First-principles data

We ran a learned potential, on a structure that the potential relaxed and DFT didn't on cubic Ag3VTe4 [#215] and found that its volume by a learned potential, on a structure that it relaxed and DFT didn't is 30.71 Å³ per atom, its formation energy by a learned potential, on a structure that it relaxed and DFT didn't is -0.128 eV per atom and its energy above rivals by a learned potential, on a structure that it relaxed and DFT didn't is 77 meV per atom.
We ran a learned potential, on a structure that the potential relaxed and DFT didn't on orthorhombic Sr2AuSi3 [#20] and found that its volume by a learned potential, on a structure that it relaxed and DFT didn't is 22.52 Å³ per atom, its formation energy by a learned potential, on a structure that it relaxed and DFT didn't is -0.540 eV per atom and its energy above rivals by a learned potential, on a structure that it relaxed and DFT didn't is 79 meV per atom.
We ran a learned potential, on a structure that the potential relaxed and DFT didn't on hexagonal W3NiC2 [#187] and found that its volume by a learned potential, on a structure that it relaxed and DFT didn't is 11.55 Å³ per atom, its formation energy by a learned potential, on a structure that it relaxed and DFT didn't is 0.013 eV per atom and its energy above rivals by a learned potential, on a structure that it relaxed and DFT didn't is 155 meV per atom.
We ran a learned potential, on a structure that the potential relaxed and DFT didn't on orthorhombic LaOsC2 [#38] and found that its volume by a learned potential, on a structure that it relaxed and DFT didn't is 15.16 Å³ per atom, its formation energy by a learned potential, on a structure that it relaxed and DFT didn't is -0.077 eV per atom and its energy above rivals by a learned potential, on a structure that it relaxed and DFT didn't is 167 meV per atom.
When orthorhombic NaHgAs [#62] is calculated with a learned potential, on a structure that the potential relaxed and DFT didn't, the volume by a learned potential, on a structure that it relaxed and DFT didn't is 24.00 Å³ per atom, the formation energy by a learned potential, on a structure that it relaxed and DFT didn't is -0.251 eV per atom and the energy above rivals by a learned potential, on a structure that it relaxed and DFT didn't is 61 meV per atom.
We ran a learned potential, on a structure that the potential relaxed and DFT didn't on BaPtAs2 [Cmcm] and found that its volume by a learned potential, on a structure that it relaxed and DFT didn't is 22.78 Å³ per atom, its formation energy by a learned potential, on a structure that it relaxed and DFT didn't is -0.926 eV per atom and its energy above rivals by a learned potential, on a structure that it relaxed and DFT didn't is 12 meV per atom.
When Ti2BC [P-3m1] is calculated with a learned potential, on a structure that the potential relaxed and DFT didn't, the volume by a learned potential, on a structure that it relaxed and DFT didn't is 10.59 Å³ per atom, the formation energy by a learned potential, on a structure that it relaxed and DFT didn't is -0.862 eV per atom and the energy above rivals by a learned potential, on a structure that it relaxed and DFT didn't is 46 meV per atom.
We ran a learned potential, on a structure that the potential relaxed and DFT didn't on rhombohedral MgHf3Rh3AgSb4 [#160] and found that its volume by a learned potential, on a structure that it relaxed and DFT didn't is 20.57 Å³ per atom, its formation energy by a learned potential, on a structure that it relaxed and DFT didn't is -0.756 eV per atom and its energy above rivals by a learned potential, on a structure that it relaxed and DFT didn't is 107 meV per atom.